At the r2SCAN+rVV10 level, the tetragonal NbPd3 (001)/tetragonal Cu2CdGeSe4 (001) interface shows a minimum distance across the interface d_min of 2.55 angstrom and an interfacial dipole of -0.224 eV.